Simulation summary

Compound	Symmetry	Theory	Mean linear thermal expansion coefficient at 300 K [10⁻⁶/K]	Mean Grüneisen parameter at 300 K	Heat capacity at constant pressure at 300 K [J/(mol K)]	Entropy at 298.15 K [J/(mol K)]
zinc-blende BeSe	F4̄3m	PBEsol	6.846	0.850	39.52	43.20